rhombohedral Tl2BaTe2 [No. 166] | DFT (r2SCAN) | unit cell volume (hexagonal axes, Z = 3) 594.8 Å³
rhombohedral CdAu4As2 [No. 166] | PET-OMAD-S (machine-learned potential) | unit cell volume (hexagonal axes, Z = 3) 382.6 Å³ | volume per atom 18.22 Å³
NbSnS2Se2 [P-3m1] | vdW-DF2 | unit-cell volume 152.2 Å³ | number of formula units Z 1
monoclinic Cu2HgSnTe2S2 [No. 5] | HSE06+D3 | cell volume 390.9 Å³ | number of formula units Z 2
orthorhombic MoRhAg [No. 44] | DFT-PBEsol | cell volume V 89.19 Å³ | number of atoms in the cell 6
tetragonal FeAl [No. 123] | DFT (r2SCAN) | cell volume (Z = 1) 25.26 Å³
Pb4SSe3 [P4/mmm] | PET-MAD-S 1.6 (machine-learned potential) | unit cell volume (8 atoms) 230.9 Å³ | volume per atom 28.87 Å³
trigonal Tl2Ga2SSe3 [No. 156] | PET-OMAD-S+D3(BJ) (machine-learned potential) | volume of the unit cell 198.4 Å³ | number of atoms in the cell 8 | volume per atom 24.80 Å³
tetragonal Cs2TaBr4I2 [No. 139] | vdW-DF2 | volume of the conventional unit cell 721.6 Å³ | number of formula units Z 2 | volume per atom 40.09 Å³
SnGeSb4Te8 [Cm] | PET-OMat-S+D3(BJ) (machine-learned potential) | unit-cell volume 907.2 Å³ | number of atoms in the cell 28
Mo2N [I41/amd] | DFT-PBEsol | cell volume (Z = 4) 141.2 Å³
rhombohedral B3AlNSb3 [No. 160] | DFT-PBEsol | volume of the unit cell (hexagonal axes) 401.3 Å³ | number of atoms in the cell 24
orthorhombic Rb3Au7 [No. 65] | DFT-PBE | conventional cell volume (20 atoms) 573.0 Å³ | volume per atom 28.65 Å³
tetragonal TaWCo6 [No. 123] | DFT-PBE | conventional cell volume (8 atoms) 94.80 Å³
orthorhombic CsMgBi [No. 63] | DFT (r2SCAN) | unit cell volume 487.6 Å³ | number of formula units Z 4 | volume per atom 40.63 Å³
monoclinic Li2CuO2 [No. 12] | r2SCAN+U | unit cell volume 90.90 Å³ | number of atoms in the cell 10 | volume per atom 9.090 Å³
tetragonal MgY2Ni4Ge3 [No. 115] | PET-OMat-S (machine-learned potential) | volume of the conventional unit cell 164.1 Å³ | number of atoms in the cell 10 | volume per atom 16.41 Å³
tetragonal SrVAlS4 [No. 125] | DFT-PBEsol | cell volume (14 atoms) 321.2 Å³
tetragonal Mn3Co4Ge [No. 139] | hybrid DFT (HSE06) (remark: doubtful) | volume of the conventional unit cell (16 atoms) 209.0 Å³
TaNb3P4 [Pm] | MACE-MPA-0 (machine-learned potential) | cell volume 135.6 Å³ | number of formula units Z 1
tetragonal Cs2InBr5 [No. 123] | DFT (LDA) | volume of the unit cell 297.8 Å³ | number of atoms in the cell 8
rhombohedral CdCN2 [No. 166] | DFT (LDA) | unit-cell volume (hexagonal axes) 152.6 Å³ | number of atoms in the cell 12
rhombohedral BP [No. 160] | DFT (LDA) | unit cell volume (hexagonal axes) 92.28 Å³ | number of formula units Z 3
CsCl-type LuPd [No. 221] | PET-MAD (a learned potential that was trained on r2SCAN), at its own relaxed structure and not DFT's | cell volume V (Z = 1) 39.54 Å³